Simulation summary

With HSE, we obtain for the Al_Ge defect in SrGeTeO6 (space group P312) (remark: further charges may be stable) a transition level above valence band (0/-1) of 1.22 eV and a transition level below conduction band (0/-1) of 3.91 eV.

With r²SCAN, we obtain for CaYAuSn (space group F-43m) a reflectance (450 nm) of 52 %, a reflectance (550 nm) of 51 %, a reflectance (633 nm) of 50 % and a reflectance (650 nm) of 48 %.